Calculations on HfNb3N4 [Pmmm] with PBEsol yield a bulk elastic modulus of 322 GPa. Calculations on Tl2SnF6 [P-3m1] with r²SCAN yield an electron effective mass m* of 0.62 m_e.